Task: estimate the r2SCAN+U result for Cu2GaO2(BO3) (P2_1/c).
Answer: shear modulus G 67 GPa and tensile modulus 177 GPa

Q: What does r2SCAN+rVV10 give for In(TeO3)F (P2_1/c)?
A: The mean phonon frequency ⟨ω⟩ for In atoms is 169 cm^-1, the mean phonon frequency ⟨ω⟩ for Te atoms is 187 cm^-1, the mean phonon frequency ⟨ω⟩ for O atoms is 445 cm^-1 and the mean phonon frequency ⟨ω⟩ for F atoms is 242 cm^-1.

Task: estimate the DFT-r2SCAN result for NdIr2Si2 (I4/mmm).
Answer: electronic density of states at the Fermi level N(E_F) 0.39 per eV per atom

Q: What does mBEEF give for Cr4MoN3 (P6_3/mmc)?
A: The average volume per atom is 10.5 Å³ per atom.

Task: estimate the DFT-r2SCAN result for MgIn2 (Cmcm).
Answer: In 5s partial density of states at the Fermi level per eV per In atom 0.14 and In 5p partial density of states at the Fermi level per eV per In atom 0.36

Task: estimate the r2SCAN+rVV10 result for a film of Ti3AlN(100) [Pm-3m] on TaN(11-20) [P-62m].
Answer: shortest nearest-neighbour distance across the interface 2.08 Å

Q: What does DFT-r2SCAN give for a (11-20)-oriented surface of WAl5 (P6_322) (3 Al termination above W2Al4)?
A: The direction-averaged surface stress (tensile positive) is 1.3 N/m.

Q: What does r2SCAN+rVV10 give for CuRe2O8·4H2O (P-1)?
A: The average volume per atom is 10.8 Å³ per atom.